DFT results

Within RPBE, GeSi4 in R-3m, no. 166 is found to have a unit cell volume (hexagonal axes) of 652.3 Å³ and a number of formula units Z of 6.
ordered MgSe0.5Te0.5 in Pmn21, no. 31 was studied in DFT (PBEsol), where its unit cell volume equals 236.1 Å³ and its number of atoms in the cell equals 8.
LiSr4Tl3 in R-3m, no. 166 was studied in DFT (r2SCAN), where its unit cell volume (hexagonal axes, 24 atoms) equals 818.9 Å³.
Zr10AlGaPb6 in P-31m was studied in DFT (PBEsol), where its unit cell volume (18 atoms) equals 388.8 Å³.
Within r2SCAN+rVV10, Ba4AsSBr2 in P2/m, no. 10 is found to have a unit cell volume (8 atoms) of 284.9 Å³.
Within DFT (PBEsol), FeGaGe in Fddd, no. 70 is found to have a unit cell volume of 662.1 Å³ and a number of atoms in the cell of 48.
BaSiSe3 in C2/m, no. 12 was studied in hybrid DFT (HSE06), where its unit cell volume equals 586.9 Å³ and its number of atoms in the cell equals 20.
Within hybrid DFT (HSE06), Mn4Pt2CuAu in C222 is found to have a unit cell volume of 245.1 Å³ and a number of formula units Z of 2.
Within hybrid DFT (HSE06), BaPd3Ga2 in P6/mmm, no. 191 is found to have a unit cell volume of 116.6 Å³ and a number of formula units Z of 1.
Within GFN1-xTB (tight binding), SnBi2Te4 in Fmmm, no. 69 is found to have a unit cell volume of 850.2 Å³ and a number of atoms in the cell of 28.
BaYTeSeH in Pmmm, no. 47 was studied in PET-OMAD-S (machine-learned potential), where its unit cell volume (Z = 1) equals 140.6 Å³.
beta-MoB2 in R-3m was studied in DFT (r2SCAN), where its unit cell volume (hexagonal axes) equals 164.2 Å³ and its number of atoms in the cell equals 18.
Within DFT (r2SCAN), La4AsPSe2 in C2, no. 5 is found to have a unit cell volume (32 atoms) of 917.2 Å³.
Within PET-OMat-S (machine-learned potential), CrMo7N8 in P3m1 is found to have a unit cell volume (16 atoms) of 158.5 Å³.
Within DFT (r2SCAN), Lu2C in P-3m1, no. 164 is found to have a unit cell volume of 62.27 Å³ and a number of atoms in the cell of 3.
LiRhPdZn in F-43m, no. 216 was studied in PET-OMAD-S (machine-learned potential), where its unit cell volume (16 atoms) equals 206.2 Å³ and its volume per atom equals 12.88 Å³.
Rb2Cr3MoF12 in C2/m, no. 12 was studied in r2SCAN+U, where its unit cell volume equals 581.8 Å³ and its number of formula units Z equals 2.
NaCl-type yttrium monoarsenide was studied in AM05, where its unit cell volume (Z = 4) equals 190.3 Å³.
Within DFT (PBEsol), fluorite-type silicon dioxide is found to have a unit cell volume (12 atoms) of 94.78 Å³.
Within DFT (r2SCAN), LiNb14O15 in Pmmm, no. 47 is found to have a unit cell volume of 370.8 Å³ and a number of formula units Z of 1.
Rb3PrAc2Se6 in C2/m, no. 12 was studied in r2SCAN+rVV10, where its unit cell volume equals 836.6 Å³ and its number of formula units Z equals 2.
ZrTi3O8 in Cmmm was studied in r2SCAN+U, where its unit cell volume (24 atoms) equals 265.0 Å³ and its volume per atom equals 11.04 Å³.
NaAs4O6Br in P6mm, no. 183 was studied in rev-vdW-DF2, where its unit cell volume equals 221.2 Å³ and its number of atoms in the cell equals 12.
MgRuCuSi in F-43m was studied in AM05, where its unit cell volume (Z = 4) equals 206.8 Å³ and its volume per atom equals 12.93 Å³.